Computed values

| Compound | Symmetry | Method | Polycrystalline longitudinal sound velocity [km s⁻¹] | Polycrystalline transverse sound velocity [km s⁻¹] | Debye temperature θD calculated from elastic constants [K] |
|---|---|---|---|---|---|
| RaPbF6 | #148 | r2SCAN, from the elastic constants | 3.09 | 1.76 | 227 |